TaCu$_{6}$Al [P4/mmm]; DFT-PBEsol; unit cell volume 100.9 Å³; number of atoms in the cell 8
Zr$_{2}$AuAg [Pmm2]; DFT (r2SCAN); unit cell volume (Z = 1) 78.34 Å³; volume per atom 19.58 Å³
Zr$_{4}$Au [I4/mmm]; DFT-PBEsol; unit cell volume (10 atoms) 210.4 Å³
NaPdZn [Imma]; DFT (r2SCAN); volume of the unit cell (Z = 4) 208.4 Å³
Li2Hf3O7 [P21]; hybrid DFT (HSE06); unit cell volume 277.4 Å³; number of formula units Z 2
NbVPt₂ intermetallic [P4/mmm]; DFT (r2SCAN); cell volume (Z = 1) 60.42 Å³; volume per atom 15.10 Å³
quaternary Heusler MnRhCoSn; DFT-PBEsol; unit-cell volume 224.3 Å³; number of formula units Z 4; volume per atom 14.02 Å³
A15 V$_{3}$Si [Pm$\bar{3}$n]; rev-vdW-DF2; cell volume V (Z = 2) 102.2 Å³; volume per atom 12.78 Å³
Bi$_{2}$SeTe$_{2}$ [C2/m]; rVV10; conventional cell volume (Z = 2) 340.7 Å³
melilite-type Ba$_{2}$MgGe$_{2}$O$_{7}$; DFT (r2SCAN); unit cell volume (24 atoms) 391.2 Å³
InWO$_{4}$ [P$\bar{1}$]; DFT-PBEsol; unit cell volume 143.0 Å³; number of formula units Z 2
CrSe [P4$_{2}$/mmc]; DFT (r2SCAN); unit cell volume (4 atoms) 95.48 Å³
MgAl2O4 [R3m]; HSEsol; unit cell volume (hexagonal axes) 1555 Å³; number of formula units Z 24
cubic TlI; DFT-PBE; cell volume V 78.31 Å³; number of formula units Z 1
wakefieldite (YVO$_{4}$); DFT-PBEsol; unit cell volume (Z = 4) 315.6 Å³
Cu2CdGeS2Se2 [Fmm2]; PET-OMAD-S (machine-learned potential); conventional cell volume (Z = 4) 668.6 Å³; volume per atom 20.89 Å³
TiNi$_{6}$Si [P4/mmm]; DFT (r2SCAN); unit cell volume 87.09 Å³; number of atoms in the cell 8; volume per atom 10.89 Å³
CoNi$_{2}$Sn$_{3}$ [P$\bar{3}$m1]; r²SCAN+rVV10; volume of the unit cell (Z = 1) 91.53 Å³
C14 Laves phase ZrRe$_{2}$; PET-MAD-S 1.6 (machine-learned potential); unit cell volume 210.2 Å³; number of atoms in the cell 12
Zr$_{4}$PtCu [Cmmm]; DFT-PBEsol; cell volume (12 atoms) 229.6 Å³
L12 Zr$_{3}$Al; rVV10; volume of the conventional unit cell (4 atoms) 85.04 Å³
SrMnAl$_{11}$ [C2/m]; DFT (r2SCAN); conventional cell volume (Z = 2) 454.5 Å³; volume per atom 17.48 Å³
Ag4Pt2GaSi [P-6m2]; DFT-PBEsol; unit-cell volume (Z = 1) 133.9 Å³; volume per atom 16.74 Å³
Ca$_{7}$GeN$_{6}$ [Pbcn]; DFT (r2SCAN); cell volume (Z = 4) 871.9 Å³
zinc-blende SiGe; DFT-PBEsol; cell volume V (8 atoms) 171.6 Å³
Fe$_{5}$Co$_{4}$ [I4/mmm]; DFT (r2SCAN); cell volume V 206.3 Å³; number of atoms in the cell 18; volume per atom 11.46 Å³
AlB$_{2}$N$_{2}$P [P3m1]; MACE-MPA-0 (machine-learned potential); volume of the conventional unit cell (Z = 2) 115.9 Å³; volume per atom 9.658 Å³
AgSb$_{2}$ [P$\bar{3}$m1]; hybrid DFT (HSE06); cell volume (3 atoms) 77.06 Å³
Mg2Zn3S4Se [Imm2]; DFT-PBEsol; conventional cell volume 422.6 Å³; number of formula units Z 2
MnCoGa [P4/mmm]; DFT (r2SCAN); unit-cell volume 76.08 Å³; number of formula units Z 2
BaAgI$_{2}$Br [C2]; WC (remark: doubtful: it relaxed to a cell whose proportions differ from the given one's by over 8%); cell volume 739.7 Å³; number of atoms in the cell 20
GdHg$_{7}$Zn$_{8}$PSe$_{8}$S$_{7}$ [Cm]; r²SCAN+rVV10; unit cell volume (Z = 2) 1507 Å³